First-principles data

AgSnSbS4 in Imma, electrons
functional: r2SCAN with spin–orbit coupling
remark: The undoped crystal's own electrons and holes change the coefficient by 10 μV/K or more up to 10¹⁹ per cm³ at 300 K, up to 10²⁰ at 600 K and up to 10²⁰ at 900 K, and the second set's often at heavier doping and lower temperature too. Those values hang on the gap, and on giving electrons and holes the same relaxation time. r2SCAN usually makes a gap too narrow. HSE06 gives these bands a gap of 0.43 eV
Seebeck coefficient S at T = 900 K and doping concentration 1e+18 cm⁻³: -65 μV/K
Seebeck coefficient S at T = 900 K and doping concentration 1e+19 cm⁻³: -71 μV/K
Seebeck coefficient S at T = 900 K and doping concentration 1e+20 cm⁻³: -106 μV/K

Ca2PdF6 in Cmce, holes
functional: r2SCAN with spin–orbit coupling
remark: The undoped crystal's own electrons and holes change the coefficient by 10 μV/K or more up to 10¹⁸ per cm³ at 900 K, and the second set's often at heavier doping and lower temperature too. Those values hang on the gap, and on giving electrons and holes the same relaxation time. r2SCAN usually makes a gap too narrow. HSE06 gives these bands a gap of 3.76 eV; The holes are so heavy that they may hop rather than move in bands, which the calculation assumes
Seebeck coefficient S at T = 900 K and doping concentration 1e+18 cm⁻³: 709 μV/K
Seebeck coefficient S at T = 900 K and doping concentration 1e+19 cm⁻³: 636 μV/K
Seebeck coefficient S at T = 900 K and doping concentration 1e+20 cm⁻³: 439 μV/K
Seebeck coefficient S at T = 900 K and doping concentration 1e+21 cm⁻³: 236 μV/K

TiSnO4 in Cm, positive charge carriers (holes)
functional: HSE06 with spin–orbit coupling
Seebeck coefficient S at T = 900 K and doping concentration 1e+18 cm⁻³: 701 μV/K
Seebeck coefficient S at T = 900 K and doping concentration 1e+19 cm⁻³: 502 μV/K
Seebeck coefficient S at T = 900 K and doping concentration 1e+20 cm⁻³: 307 μV/K
Seebeck coefficient S at T = 900 K and doping concentration 1e+21 cm⁻³: 131 μV/K

Ba2OSe in P4/nmm, positive charge carriers (holes)
functional: HSE06 with spin–orbit coupling
Seebeck coefficient S at T = 900 K and doping concentration 1e+18 cm⁻³: 767 μV/K
Seebeck coefficient S at T = 900 K and doping concentration 1e+19 cm⁻³: 569 μV/K
Seebeck coefficient S at T = 900 K and doping concentration 1e+20 cm⁻³: 372 μV/K
Seebeck coefficient S at T = 900 K and doping concentration 1e+21 cm⁻³: 186 μV/K

Zn3Mo2O9 in P21/m, CB electrons
functional: r2SCAN with spin–orbit coupling
remark: The electrons are so heavy that they may hop rather than move in bands, which the calculation assumes
Seebeck coefficient S at T = 900 K and doping concentration 1e+18 cm⁻³: -792 μV/K
Seebeck coefficient S at T = 900 K and doping concentration 1e+19 cm⁻³: -594 μV/K
Seebeck coefficient S at T = 900 K and doping concentration 1e+20 cm⁻³: -396 μV/K
Seebeck coefficient S at T = 900 K and doping concentration 1e+21 cm⁻³: -200 μV/K

KCuS in Pnma, electrons
functional: r2SCAN with spin–orbit coupling
Seebeck coefficient S at T = 900 K and doping concentration 1e+18 cm⁻³: -606 μV/K
Seebeck coefficient S at T = 900 K and doping concentration 1e+19 cm⁻³: -408 μV/K
Seebeck coefficient S at T = 900 K and doping concentration 1e+20 cm⁻³: -221 μV/K
Seebeck coefficient S at T = 900 K and doping concentration 1e+21 cm⁻³: -90 μV/K

Cs2SiSe4 in C2/m, positive charge carriers (holes)
functional: HSE06 with spin–orbit coupling
Seebeck coefficient S at T = 900 K and doping concentration 1e+18 cm⁻³: 702 μV/K
Seebeck coefficient S at T = 900 K and doping concentration 1e+19 cm⁻³: 503 μV/K
Seebeck coefficient S at T = 900 K and doping concentration 1e+20 cm⁻³: 305 μV/K
Seebeck coefficient S at T = 900 K and doping concentration 1e+21 cm⁻³: 111 μV/K

InGeO3 in C2/c, positive charge carriers (holes)
functional: HSE06 with spin–orbit coupling
Seebeck coefficient S at T = 900 K and doping concentration 1e+18 cm⁻³: 776 μV/K
Seebeck coefficient S at T = 900 K and doping concentration 1e+19 cm⁻³: 578 μV/K
Seebeck coefficient S at T = 900 K and doping concentration 1e+20 cm⁻³: 380 μV/K
Seebeck coefficient S at T = 900 K and doping concentration 1e+21 cm⁻³: 187 μV/K

Ag2InGaTe4 in I-42m, electrons
functional: HSE06 with spin–orbit coupling
Seebeck coefficient S at T = 900 K and doping concentration 1e+18 cm⁻³: -284 μV/K
Seebeck coefficient S at T = 900 K and doping concentration 1e+19 cm⁻³: -244 μV/K
Seebeck coefficient S at T = 900 K and doping concentration 1e+20 cm⁻³: -137 μV/K

Ca2ScGaS5 in Cmc21, holes
functional: r2SCAN with spin–orbit coupling
Seebeck coefficient S at T = 900 K and doping concentration 1e+18 cm⁻³: 730 μV/K
Seebeck coefficient S at T = 900 K and doping concentration 1e+19 cm⁻³: 532 μV/K
Seebeck coefficient S at T = 900 K and doping concentration 1e+20 cm⁻³: 336 μV/K
Seebeck coefficient S at T = 900 K and doping concentration 1e+21 cm⁻³: 160 μV/K

YPSe3S in P-1, positive charge carriers (holes)
functional: HSE06 with spin–orbit coupling
Seebeck coefficient S at T = 900 K and doping concentration 1e+18 cm⁻³: 740 μV/K
Seebeck coefficient S at T = 900 K and doping concentration 1e+19 cm⁻³: 541 μV/K
Seebeck coefficient S at T = 900 K and doping concentration 1e+20 cm⁻³: 345 μV/K
Seebeck coefficient S at T = 900 K and doping concentration 1e+21 cm⁻³: 163 μV/K

Ba2CaS3 in P-3m1, positive charge carriers (holes)
functional: HSE06 with spin–orbit coupling
Seebeck coefficient S at T = 900 K and doping concentration 1e+18 cm⁻³: 742 μV/K
Seebeck coefficient S at T = 900 K and doping concentration 1e+19 cm⁻³: 544 μV/K
Seebeck coefficient S at T = 900 K and doping concentration 1e+20 cm⁻³: 350 μV/K
Seebeck coefficient S at T = 900 K and doping concentration 1e+21 cm⁻³: 178 μV/K

Bi4GeTe7 in P-3m1, CB electrons
functional: r2SCAN with spin–orbit coupling
remark: The undoped crystal's own electrons and holes change the coefficient by 10 μV/K or more up to 10¹⁹ per cm³ at 300 K, up to 10¹⁹ at 600 K and up to 10²⁰ at 900 K, and the second set's often at heavier doping and lower temperature too. Those values, of which some even have their sign reversed, hang on the gap, and on giving electrons and holes the same relaxation time. r2SCAN can close a real gap. HSE06 gives these bands a gap of 0.01 eV
Seebeck coefficient S at T = 900 K and doping concentration 1e+20 cm⁻³: -106 μV/K

CuH10C10P2O2I in C2, positive charge carriers (holes)
functional: HSE06 with spin–orbit coupling
Seebeck coefficient S at T = 900 K and doping concentration 1e+18 cm⁻³: 676 μV/K
Seebeck coefficient S at T = 900 K and doping concentration 1e+19 cm⁻³: 477 μV/K
Seebeck coefficient S at T = 900 K and doping concentration 1e+20 cm⁻³: 276 μV/K
Seebeck coefficient S at T = 900 K and doping concentration 1e+21 cm⁻³: 60 μV/K

Cu2CdSnTe2S2 in Fmm2, electrons
functional: r2SCAN with spin–orbit coupling
remark: The undoped crystal's own electrons and holes change the coefficient by 10 μV/K or more up to 10¹⁸ per cm³ at 300 K, up to 10¹⁹ at 600 K and up to 10²⁰ at 900 K, and the second set's often at heavier doping and lower temperature too. Those values hang on the gap, and on giving electrons and holes the same relaxation time. r2SCAN usually makes a gap too narrow. HSE06 gives these bands a gap of 0.53 eV
Seebeck coefficient S at T = 900 K and doping concentration 1e+18 cm⁻³: -50 μV/K
Seebeck coefficient S at T = 900 K and doping concentration 1e+19 cm⁻³: -70 μV/K
Seebeck coefficient S at T = 900 K and doping concentration 1e+20 cm⁻³: -122 μV/K

Ca4AsNSe in I4mm, positive charge carriers (holes)
functional: r2SCAN with spin–orbit coupling
Seebeck coefficient S at T = 900 K and doping concentration 1e+18 cm⁻³: 648 μV/K
Seebeck coefficient S at T = 900 K and doping concentration 1e+19 cm⁻³: 452 μV/K
Seebeck coefficient S at T = 900 K and doping concentration 1e+20 cm⁻³: 262 μV/K
Seebeck coefficient S at T = 900 K and doping concentration 1e+21 cm⁻³: 111 μV/K

La4Ti3O12 in R-3, positive charge carriers (holes)
functional: HSE06 with spin–orbit coupling
Seebeck coefficient S at T = 900 K and doping concentration 1e+18 cm⁻³: 820 μV/K
Seebeck coefficient S at T = 900 K and doping concentration 1e+19 cm⁻³: 622 μV/K
Seebeck coefficient S at T = 900 K and doping concentration 1e+20 cm⁻³: 424 μV/K
Seebeck coefficient S at T = 900 K and doping concentration 1e+21 cm⁻³: 227 μV/K

Ba2Ti6O11N2 in Cm, positive charge carriers (holes)
functional: r2SCAN with spin–orbit coupling
Seebeck coefficient S at T = 900 K and doping concentration 1e+18 cm⁻³: 755 μV/K
Seebeck coefficient S at T = 900 K and doping concentration 1e+19 cm⁻³: 557 μV/K
Seebeck coefficient S at T = 900 K and doping concentration 1e+20 cm⁻³: 358 μV/K
Seebeck coefficient S at T = 900 K and doping concentration 1e+21 cm⁻³: 154 μV/K

InAlP2 in P-4m2, holes
functional: HSE06 with spin–orbit coupling
Seebeck coefficient S at T = 900 K and doping concentration 1e+18 cm⁻³: 674 μV/K
Seebeck coefficient S at T = 900 K and doping concentration 1e+19 cm⁻³: 477 μV/K
Seebeck coefficient S at T = 900 K and doping concentration 1e+20 cm⁻³: 287 μV/K
Seebeck coefficient S at T = 900 K and doping concentration 1e+21 cm⁻³: 135 μV/K

orthorhombic SiSe2, CB electrons
functional: r2SCAN with spin–orbit coupling
Seebeck coefficient S at T = 900 K and doping concentration 1e+18 cm⁻³: -606 μV/K
Seebeck coefficient S at T = 900 K and doping concentration 1e+19 cm⁻³: -409 μV/K
Seebeck coefficient S at T = 900 K and doping concentration 1e+20 cm⁻³: -220 μV/K
Seebeck coefficient S at T = 900 K and doping concentration 1e+21 cm⁻³: -90 μV/K

LiBiF6 in R-3, CB electrons
functional: HSE06 with spin–orbit coupling
Seebeck coefficient S at T = 900 K and doping concentration 1e+18 cm⁻³: -672 μV/K
Seebeck coefficient S at T = 900 K and doping concentration 1e+19 cm⁻³: -474 μV/K
Seebeck coefficient S at T = 900 K and doping concentration 1e+20 cm⁻³: -280 μV/K
Seebeck coefficient S at T = 900 K and doping concentration 1e+21 cm⁻³: -111 μV/K

K-dawsonite (KAl(CO3)(OH)2), CB electrons
functional: r2SCAN with spin–orbit coupling
Seebeck coefficient S at T = 900 K and doping concentration 1e+18 cm⁻³: -616 μV/K
Seebeck coefficient S at T = 900 K and doping concentration 1e+19 cm⁻³: -420 μV/K
Seebeck coefficient S at T = 900 K and doping concentration 1e+20 cm⁻³: -236 μV/K
Seebeck coefficient S at T = 900 K and doping concentration 1e+21 cm⁻³: -104 μV/K

Tl2HgGeTe4 in I-42m, positive charge carriers (holes)
functional: HSE06 with spin–orbit coupling
Seebeck coefficient S at T = 900 K and doping concentration 1e+18 cm⁻³: -152 μV/K
Seebeck coefficient S at T = 900 K and doping concentration 1e+19 cm⁻³: 29 μV/K
Seebeck coefficient S at T = 900 K and doping concentration 1e+20 cm⁻³: 177 μV/K
Seebeck coefficient S at T = 900 K and doping concentration 1e+21 cm⁻³: 89 μV/K

Ba2BiSbS5 in Cmc21, positive charge carriers (holes)
functional: HSE06 with spin–orbit coupling
Seebeck coefficient S at T = 900 K and doping concentration 1e+18 cm⁻³: 36 μV/K
Seebeck coefficient S at T = 900 K and doping concentration 1e+19 cm⁻³: 75 μV/K
Seebeck coefficient S at T = 900 K and doping concentration 1e+20 cm⁻³: 188 μV/K
Seebeck coefficient S at T = 900 K and doping concentration 1e+21 cm⁻³: 33 μV/K

LiZnPO4·H2O in Pna21, electrons
functional: HSE06 with spin–orbit coupling
Seebeck coefficient S at T = 900 K and doping concentration 1e+18 cm⁻³: -556 μV/K
Seebeck coefficient S at T = 900 K and doping concentration 1e+19 cm⁻³: -359 μV/K
Seebeck coefficient S at T = 900 K and doping concentration 1e+20 cm⁻³: -174 μV/K

LaInWO6 in P-31c, CB electrons
functional: r2SCAN with spin–orbit coupling
Seebeck coefficient S at T = 900 K and doping concentration 1e+18 cm⁻³: -673 μV/K
Seebeck coefficient S at T = 900 K and doping concentration 1e+19 cm⁻³: -475 μV/K
Seebeck coefficient S at T = 900 K and doping concentration 1e+20 cm⁻³: -282 μV/K
Seebeck coefficient S at T = 900 K and doping concentration 1e+21 cm⁻³: -118 μV/K

Sn2P2S6 in Pc, CB electrons
functional: HSE06 with spin–orbit coupling
Seebeck coefficient S at T = 900 K and doping concentration 1e+18 cm⁻³: -656 μV/K
Seebeck coefficient S at T = 900 K and doping concentration 1e+19 cm⁻³: -458 μV/K
Seebeck coefficient S at T = 900 K and doping concentration 1e+20 cm⁻³: -262 μV/K
Seebeck coefficient S at T = 900 K and doping concentration 1e+21 cm⁻³: -91 μV/K

β-Ga2O3 in C2/m, CB electrons
functional: r2SCAN with spin–orbit coupling
Seebeck coefficient S at T = 900 K and doping concentration 1e+18 cm⁻³: -466 μV/K
Seebeck coefficient S at T = 900 K and doping concentration 1e+19 cm⁻³: -272 μV/K
Seebeck coefficient S at T = 900 K and doping concentration 1e+20 cm⁻³: -107 μV/K

NaTl-type LiGa, CB electrons
functional: HSE06 with spin–orbit coupling
Seebeck coefficient S at T = 900 K and doping concentration 1e+18 cm⁻³: 0 μV/K
Seebeck coefficient S at T = 900 K and doping concentration 1e+19 cm⁻³: -1 μV/K
Seebeck coefficient S at T = 900 K and doping concentration 1e+20 cm⁻³: -11 μV/K
Seebeck coefficient S at T = 900 K and doping concentration 1e+21 cm⁻³: -81 μV/K

InGaAl2O6 in C2/c, positive charge carriers (holes)
functional: HSE06 with spin–orbit coupling
Seebeck coefficient S at T = 900 K and doping concentration 1e+18 cm⁻³: 768 μV/K
Seebeck coefficient S at T = 900 K and doping concentration 1e+19 cm⁻³: 570 μV/K
Seebeck coefficient S at T = 900 K and doping concentration 1e+20 cm⁻³: 372 μV/K
Seebeck coefficient S at T = 900 K and doping concentration 1e+21 cm⁻³: 178 μV/K

Ba5Sn3 in I4/mcm, CB electrons
functional: r2SCAN with spin–orbit coupling
remark: The undoped crystal's own electrons and holes change the coefficient by 10 μV/K or more up to 10²⁰ per cm³ at 300 K, up to 10²¹ at 600 K and up to 10²¹ at 900 K, and the second set's often at heavier doping and lower temperature too. Those values, of which some even have their sign reversed, hang on the overlap, and on giving electrons and holes the same relaxation time. r2SCAN can close a real gap. HSE06 gives these bands no gap
Seebeck coefficient S at T = 900 K and doping concentration 1e+18 cm⁻³: 29 μV/K
Seebeck coefficient S at T = 900 K and doping concentration 1e+19 cm⁻³: 28 μV/K
Seebeck coefficient S at T = 900 K and doping concentration 1e+20 cm⁻³: 22 μV/K
Seebeck coefficient S at T = 900 K and doping concentration 1e+21 cm⁻³: -37 μV/K

Ga2S3 in Imm2, positive charge carriers (holes)
functional: HSE06 with spin–orbit coupling
Seebeck coefficient S at T = 900 K and doping concentration 1e+18 cm⁻³: 718 μV/K
Seebeck coefficient S at T = 900 K and doping concentration 1e+19 cm⁻³: 520 μV/K
Seebeck coefficient S at T = 900 K and doping concentration 1e+20 cm⁻³: 323 μV/K
Seebeck coefficient S at T = 900 K and doping concentration 1e+21 cm⁻³: 136 μV/K